DFT results

Compound; Space group; System; Theory; Remark; Result; observed
CuxAg1−xGaS2 (x = 0.875); I-42d; random alloy; r²SCAN; -; "mean Cu–S NN distance 2.30 Å; mean Ag–S NN distance 2.49 Å"; -
Rh2Sb2Sr; P4/nmm; -; r²SCAN; -; enthalpy of formation -0.8 eV/atom; -
C3H4AgN3; Pna21; -; HSE06; -; calculated band gap 5.3 eV; -
BiC2PZr4; P-6m2; -; r²SCAN; -; bulk resistivity times mean free path along the axis where the product is largest 74.8 ×10⁻¹⁶ Ω m²; -
Ba3Lu4O9; R3; -; r²SCAN; -; "√⟨u_c²⟩ of Ba at 298 K 0.167 Å; √⟨u_⊥c²⟩ of Ba at 298 K 0.094 Å; √⟨u_c²⟩ of Lu at 298 K 0.065 Å; √⟨u_⊥c²⟩ of Lu at 298 K 0.066 Å; √⟨u_c²⟩ of O at 298 K 0.094 Å; √⟨u_⊥c²⟩ of O at 298 K 0.103 Å"; -
MgSeO4; I-4; -; MACE-MPA-0 (machine-learned potential); -; wavenumber of the lowest-lying optical phonon at the Brillouin zone centre (negative if imaginary) 84.93 cm^-1; -
Ag5AuMg4; C2/m; -; r²SCAN; -; "ħω_p (intraband, unscreened) 7.78 eV; minimum unscreened plasma energy over polarizations 7.59 eV; ħω of the lowest plasmon 7.78 eV; localized surface plasmon resonance quality factor −ε1/ε2 at 633 nm 1.2; solar absorptance αs (opaque) 16 %; luminous transmittance of a 10 nm thick film 29 %"; -
α-Si3Ta5; -; T/K = 300; r²SCAN; "metallic, and in good metals electrons carry most of the heat; the lattice part leaves out scattering by electrons, so may be too high"; "electron thermal conductivity ke at 300 K (WF law) 9.9 W m⁻¹ K⁻¹; κph 12 W m⁻¹ K⁻¹; phonon thermal conductivity of the isotopically pure crystal 12 W m⁻¹ K⁻¹; lattice thermal conductivity including grain-boundary scattering (100 nm grains) 6.4 W m⁻¹ K⁻¹; lattice thermal diffusivity (D_lat) 5.1 mm²/s; volumetric specific heat at constant volume 2.36 MJ/(m³ K); anharmonic linewidth/frequency (heat-capacity-weighted, %) 0.70"; thermal conductivity 9.965 W/(m K) (293 K)
Pb4Se3Te; Pmmm; -; GFN1-xTB (tight binding); -; configurational energy (Imm2 ordering taken as zero) 2.230 meV per atom; -
spinel CuFeRh4S8; -; -; r2SCAN shifted to the HSE06 gap; -; "long-wavelength refractive index 4.07; high-frequency dielectric constant 16.5; index of refraction at 589 nm 3.38; photon energy at which the direct absorption coefficient reaches 1 μm⁻¹ 1.31 eV; calculated absorption onset relative to the band gap 0.03 eV; photon energy at which the direct absorption coefficient reaches 10 μm⁻¹ 1.33 eV"; -
O12WY6; R-3; (11-20) biaxial strain, ε = +3%; r²SCAN; -; "E_strain 18.29 meV per atom; average of the two in-plane principal stresses (tension taken as positive) 6.887 GPa"; -
beta-K2SO4-type Cl4Cs2Zn; -; (100) slab, Cs termination above 2 Cl, Cl, Zn and Cs, from the bulk band edges; r2SCAN+rVV10; -; conduction band minimum below the vacuum level 1.7 eV; -